Formula; Symmetry; Theory; Result
BAs; Fmm2; rev-vdW-DF2; conventional cell volume (Z = 4) 152.4 Å³
Ca2YGe2Si2; P-4m2; DFT-r2SCAN; "unit-cell volume 154.8 Å³; number of formula units Z 1"
KClF2; R-3m; DFT-PBEsol; "cell volume V (hexagonal axes, Z = 3) 275.5 Å³; volume per atom 22.96 Å³"
Ba3EuH4Cl4; I4mm; DFT-PBEsol; volume of the unit cell (24 atoms) 505.6 Å³
WFe2Co9Ga4; P4/mmm; DFT-r2SCAN; cell volume V (16 atoms) 189.9 Å³
Cu7Ag; P-6m2; DFT-PBEsol; volume of the conventional unit cell (8 atoms) 96.75 Å³
V3W; Fm-3m; DFT-r2SCAN; "cell volume 224.2 Å³; number of formula units Z 4"
lithium-intercalated graphite (LiC6); -; PET-OMat-S (machine-learned potential); "unit cell volume 60.73 Å³; number of atoms in the cell 7"
WSeS; P-6m2; SevenNet-0+D3(BJ) (machine-learned potential); cell volume V (Z = 4) 225.9 Å³
Ba2Ni3F12; P-1; r²SCAN+U; "unit cell volume 238.3 Å³; number of atoms in the cell 17; volume per atom 14.02 Å³"
ZrMoSe3Te; P3m1; r²SCAN+rVV10; "volume of the unit cell 144.1 Å³; number of atoms in the cell 6"
Os6AlSi; P4/mmm; r²SCAN+rVV10; "unit-cell volume 110.7 Å³; number of formula units Z 1"